Computed values

compound; symmetry; case; functional; remark; result
Ag2ZnSnS4; I-4; 119Sn Mössbauer spectrum; DFT (r2SCAN); -; "isomer shift against CaSnO3 or SnO2 (Sn) 1.43 mm/s; quadrupole splitting (Sn) 0.06 mm/s; field gradient Vzz (Sn) -0.67 ×10²¹ V/m²; field gradient's asymmetry (Sn) 0.00"
VScF6; Fm-3m, #225; -; r2SCAN+U; -; net magnetic moment 0.00 μB/atom
NbSiSb; P4/nmm, #129; -; r2SCAN + SOC; The undoped crystal's own electrons and holes change the coefficient by 10 μV/K or more up to 10²¹ per cm³ at 300 K, up to 10²¹ at 600 K and up to 10²¹ at 900 K, and the second set's often at heavier doping and lower temperature too. Those values, of which some even have their sign reversed, hang on the overlap, and on giving electrons and holes the same relaxation time. HSE06 gives these bands no gap; "undoped Seebeck coefficient (300 K) -7 μV/K; undoped Seebeck coefficient (600 K) -9 μV/K; undoped Seebeck coefficient (900 K) -8 μV/K"
Pb3GeO5; P21; -; DD-r2SCANH with spin-orbit coupling; -; computed band gap 3.75 eV
Th3CmO8; R-3m, #166; -; DFT (r2SCAN); -; "interband ε2 (3 eV) 0.67; interband ε2 (5 eV) 0.82"
GaIrCl6; C2; -; r2SCAN+rVV10; -; "hole density of states mass 3.4 m_e; effective density of valence states at 300 K 1.6e+20 per cm³; distance to the next valence band 0.15 eV"
BiTeSe; C2/m, #12; at 600 K; r2SCAN+rVV10; -; "median free path (heat carriers) 13 nm; median speed (heat carriers) 1.4 km/s; median lifetime (heat carriers) 8.4 ps"
Pb4CdTe5; I4/mmm; -; MACE-MPA-0 (machine-learned potential); -; volume 34.2 Å³/atom